Computed values

Dy<sub>2</sub>Ho<sub>2</sub>Ir<sub>3</sub> in R-3m, interstitial H atom / r2SCAN (remark: 4f moments left out) / single-atom hydrogen binding energy in the host: 0.55 eV / volume change on inserting one H atom: 3.4 Å3 / net cell magnetic moment change ΔM for one added H atom: 0.00 Bohr magnetons
HfPtZn2 in Cmcm, interstitial H / r2SCAN / single-atom hydrogen binding energy in the host: -0.20 eV / volume change on inserting one H atom: 2.6 Å3 / net cell magnetic moment change ΔM for one added H atom: 0.00 Bohr magnetons